First-principles data

crystal	space group	case	functional	remark	result
monoclinic AgSr5O6	C2/m, #12	-	DFT (r2SCAN)	-	shear modulus G 41.7 GPa; Young's modulus E 108 GPa; transverse contraction ratio 0.30; mass density 5.38 g/cm³; inverse volume compressibility 88.9 GPa; elastic anisotropy (universal index) 0.26
LaPdIrO6	P-31c	-	r²SCAN and HSE06	-	ε_s 17.7
tetragonal Sn8GaTlZn6Ba4	I-42m, #121	-	r²SCAN+SOC	doubtful: it includes the strain energy of another functional's geometry	heat of formation -0.44 eV/atom
La2Ti4Pd3Rh	Amm2	-	TPSS	doubtful: it includes the strain energy of another functional's geometry	ΔH_mix relative to LaTi2Rh2 (I4/mmm) and LaTi2Pd2 (I4/mmm) -10.77 meV per atom
Pm-3n Nb3Te (110) on Pnnm PtO2 (010)	-	-	r²SCAN+rVV10 with HSE06 band edges	this method failed a lab check: a barrier's change between two metals on one substrate	φ_Bn 0.77 eV; φ_Bp 1.34 eV
rhombohedral NpAgCl6	R-3, #148	-	r²SCAN+rVV10	-	hull distance 7 meV per atom; cohesive energy E_c 3.57 eV/atom; mass density 4.41 g/cm³; formation enthalpy with spin-orbit coupling -1.573 eV/atom
orthorhombic CrAlMgS4	Imma, #74	-	hybrid DFT (HSE06)	-	calculated smallest direct band-gap energy E_g,dir 3.01 eV
monoclinic NaBS2O8	P2/c, #13	mobile holes (h⁺)	r²SCAN + spin-orbit coupling	The holes are so heavy that they may hop rather than move in bands, which the calculation assumes	(S²σ/τ)_max at T = 300 K 4.9 ×10¹⁰ W/(m K² s); (S²σ/τ)_max at T = 600 K 6.9 ×10¹⁰ W/(m K² s); (S²σ/τ)_max at T = 900 K 7.6 ×10¹⁰ W/(m K² s)
monoclinic Bi3SbS2Te4	Pm, #6	ultrathin sheet, 2 layers	HSE06+D3	-	cleavage energy 0.27 J/m^2
monoclinic Au4Pd2Hf	C2/m, #12	-	DFT (r2SCAN)	-	Pd quadrupolar coupling magnitude 104 MHz; max. NQR freq. (Pd) 29.0 MHz
NdBi2O4I	P4/mmm	Sn on Bi's site	hybrid DFT (HSE06)	4f levels left out	(+/0) defect level above the top of the valence band 0.95 eV; (+/0) defect level below the bottom of the conduction band 1.10 eV; (0/−) defect level above the top of the valence band 1.18 eV; (0/−) defect level below the bottom of the conduction band 0.87 eV
orthorhombic SRO	-	-	DFT (r2SCAN)	-	transparency bandwidth above the lowest plasmon energy 0.00 eV; width of the photon-energy interval showing hyperbolic behaviour 0.00 eV; C* value in CIELAB colour space 12; L* value 50; redness (a*) 8; CIELAB yellow-blue coordinate b* -9
rhombohedral Al5Zn12La2	R-3m, #166	-	DFT (r2SCAN)	-	shear modulus G 42.1 GPa; Young's modulus E 108 GPa; transverse contraction ratio 0.29; mass density 6.22 g/cm³; inverse volume compressibility 84.3 GPa; elastic anisotropy (universal index) 0.06
orthorhombic NiAg2PO4	Pmn21, #31	-	r²SCAN+U	-	plasma frequency 2.65 eV; v_F,rms 6.15 ×10⁵ m/s; resistivity–mean free path product (ρλ) 43.3 ×10⁻¹⁶ Ω m²; smallest intraband plasma frequency 0.60 eV; ω_p,max 3.36 eV; electrical resistivity times electron mean free path (ρ·λ) for transport along the best axis 27.3 ×10⁻¹⁶ Ω m²
CoPtRuO6	P-31c	at 600 K	r²SCAN+U	-	ω at 50% κ_ph accumulation (100 nm grains) 84 cm-1; ω at 90% κ_ph accumulation (100 nm grains) 206 cm-1
hexagonal BiInAu(11-20) surface	P63mc, #186	9.0 Å film	PET-OMat-S (machine-learned potential)	doubtful	surface energy γ 0.25 J/m^2